compound & symmetry & theory & result \\
\hline
NaLaZrTiO$_6$ & P2/m & r2SCAN & volume of the unit cell 126.3 Å³; number of atoms in the cell 10; volume per atom 12.63 Å³ \\
ZnZrN & P4/nmm & r2SCAN & volume of the unit cell (Z = 26) 997.6 Å³ \\